Within r2SCAN, PaTh3O8 in R-3m, no. 166 (species: Ti) is found to have an energy given off on taking up solid Ti of 0.12 eV per Ti atom and a first-step mass gain due to Ti uptake of 27.2 %.